With r2SCAN+U, we obtain for iron gallium fluoride (FeGaF₆) (R-3) (600 K) a median mean free path of heat-carrying phonons of 7.7 nm, a median velocity of the phonons responsible for heat conduction of 3.2 km s⁻¹ and a median τph (heat carriers) of 2.3 ps.

With r2SCAN+rVV10 with HSE06 band edges, we obtain for a Se vacancy (V_Se) in mercury beryllium selenide (Hg₄BeSe₅) (I-4) (2c site (0, 0.5, 0.25), most favorable growth conditions for this defect) (remark: further charges may be stable) a defect formation energy at mid-gap of 0.59 eV.

Calculations on HgInPSe (R3m) with HSE06 with spin-orbit coupling where it matters, at 300 K yield a valence-band DOS effective mass md* from HSE06 of 0.40 mₑ.

With r2SCAN+rVV10, we obtain for KMgAsI6 (P312) a nearest-neighbour bond length d(As–I) of 2.88 Å, a nearest-neighbour bond length d(Mg–I) of 2.90 Å and a nearest-neighbour bond length d(K–I) of 3.43 Å.

Calculations on TiNbZnIn intermetallic (Pmmm) with r2SCAN yield an electron occupation of the 3d subshell per titanium atom of 2.9, an occupied Ti 3d band center relative to the Fermi level of -1.37 eV, an electron occupation of the 4d subshell per niobium atom of 4.6, an occupied Nb 4d band center relative to the Fermi level of -1.69 eV, an electron occupation of the 3d subshell per zinc atom of 9.9 and an occupied Zn 3d band center relative to the Fermi level of -7.29 eV.

With HSE06, we obtain for TlBaPS₄ (P2₁/m) a calculated electronic band gap of 3.00 eV.

Calculations on yttrium copper oxide (Y₄CuO₇) (C2/m) with HSE06 yield a largest absolute integrated magnetization in any Cu atomic sphere of 0.65 Bohr magnetons.

With PBEsol, we obtain for La₂S₂Te (Immm) (remark: doubtful) a Tr(κL)/3 at 300 K of 3.124 W m⁻¹ K⁻¹ and an isotopically pure lattice thermal conductivity κ_pure at 300 K, averaged over x, y and z of 3.148 W m⁻¹ K⁻¹.